First-principles data

crystal  symmetry  case  theory  result
Y4Hf2As5P  Cm  +1.2% uniaxial strain along [010]  r2SCAN  longest Y–neighbour distance in the first coordination sphere 2.894 Å; average lateral strain -0.300 %
Li$_3$Cd$_2$Zn$_2$NbS$_8$  P$\bar{4}$, #81  -  r2SCAN  calculated VBM–CBM gap 1.6 eV
Ca$_2$CoIrN$_2$  Pmmm, #47  -  r2SCAN  principal component of the electric field gradient at the calcium site 2.24 ×10²¹ V/m²; EFG asymmetry parameter η at the Ca site 0.24; size of the Ca NMR quadrupolar coupling C$_Q$ 2.21 MHz; maximum calcium nuclear quadrupole resonance (NQR) frequency 0.470 MHz
AgAlSiTe$_4$  I$\bar{4}$, #82  600 K  r²SCAN+rVV10  wavenumber below which modes carry 50% of the heat in a polycrystal with 100 nm grains 31 cm-1; wavenumber below which modes carry 90% of the heat in a polycrystal with 100 nm grains 80 cm-1
La$_3$Ni$_2$PtZn$_3$  P$\bar{6}$2m, #189  -  r2SCAN  unscreened Drude plasma energy 3.67 eV; unscreened plasma energy (minimum over polarisation directions) 3.32 eV; position of the lowest plasmon resonance 11.85 eV; Q$_{LSP}$ (−ε′/ε″) at 633 nm 0.23; absorptance averaged over the solar spectrum in the opaque limit 37 %; light transmittance τ$_v$ of a 10 nm layer 27 %
TiCrAlC  P63mc  -  r2SCAN  first-neighbor distance r(Cr–C) 1.99 Å; first-neighbor distance r(Ti–C) 2.09 Å; first-neighbor distance r(Cr–Al) 2.70 Å
C$_2$H$_3$K$_2$O$_5$P  P2$_1$/c, #14  -  r²SCAN+rVV10  mean force-constant self-term for K 45 N/m; mean force-constant self-term for H 204 N/m; mean force-constant self-term for C 801 N/m; mean force-constant self-term for P 967 N/m; mean force-constant self-term for O 380 N/m
TaW$_7$  Im$\bar{3}$m, #229  -  r2SCAN  rate of change of the top mode's frequency with pressure 1.4 cm-1/GPa; γ$_i$ of the highest-frequency mode 1.93; lowest mode gamma of vibrations at 50 cm-1 or higher 0.9; bulk modulus of elasticity 310 GPa
BaCa$_2$Sb$_2$  P$\bar{3}$m1, #164  -  HSE06 with spin–orbit coupling  intrinsic electron or hole concentration at 900 K 6.6e+15 cm⁻³
Ti$_2$MoSn  P4/mmm, #123  -  r2SCAN  n(Ti 3d) per atom summed over filled states 2.9; mean energy of the filled titanium 3d states measured from the Fermi level -1.75 eV; n(Mo 4d) per atom summed over filled states 5.5; mean energy of the filled molybdenum 4d states measured from the Fermi level -1.88 eV; n(Sn 5s) per atom summed over filled states 1.3; mean energy of the filled tin 5s states measured from the Fermi level -8.66 eV
Hf(0001) on Li2O(111) (antifluorite structure)  -  -  r²SCAN+rVV10 with HSE06 band edges  electron injection barrier 4.03 eV
Ag3TaTe2Se2  Cmm2  -  r²SCAN with spin–orbit coupling  Seebeck coefficient at zero doping and 900 K with 1/τ(E) ∝ DOS(E) 736 μV K⁻¹